First-principles data

PET-OMAD-S+D3(BJ) (machine-learned potential) predicts that Bi$_{2}$Li$_{9}$Sb (space group No. 71) has a unit cell volume of 393.7 Å³ and a number of atoms in the cell of 24.
r2SCAN+rVV10 predicts that InMo3O6 (space group P21/m) has a volume of the unit cell (20 atoms) of 281.8 Å³ and a volume per atom of 14.09 Å³.
r2SCAN+rVV10 predicts that ClHgIrTe$_{2}$ (space group No. 7) has a cell volume (20 atoms) of 479.6 Å³ and a volume per atom of 23.98 Å³.
OFR2 predicts that AsO$_{6}$SbSr (space group No. 149) has a unit-cell volume (Z = 1) of 121.9 Å³.
vdW-DF3-opt1 predicts that AlBaNbO$_{6}$Sr (space group No. 216) has a unit cell volume of 488.3 Å³ and a number of atoms in the cell of 40.
r2SCAN meta-GGA predicts that MgNOTi (space group No. 129) has a volume of the conventional unit cell of 75.68 Å³ and a number of atoms in the cell of 8.
r2SCAN meta-GGA gives GeRu$_{3}$Y$_{2}$ (space group No. 166) a cell volume V (hexagonal axes) of 320.8 Å³ and a number of atoms in the cell of 18.
PBE+D3(BJ) predicts that HfSSe (space group No. 186) has a cell volume V (6 atoms) of 136.4 Å³ and a volume per atom of 22.74 Å³.
r2SCAN meta-GGA predicts that Ca2PdAgP2 (space group P-6m2) has a conventional cell volume of 122.3 Å³, a number of atoms in the cell of 6 and a volume per atom of 20.39 Å³.
MACE-MPA-0 (machine-learned potential) predicts that N$_{4}$O$_{2}$TiZr$_{3}$ (space group No. 8) has a conventional cell volume (20 atoms) of 269.1 Å³ and a volume per atom of 13.45 Å³.
optB88-vdW gives NTa$_{3}$ (space group No. 187) a conventional cell volume of 59.56 Å³ and a number of formula units Z of 1.
r2SCAN meta-GGA gives L12 PdPt$_{3}$ a unit cell volume (Z = 1) of 60.81 Å³.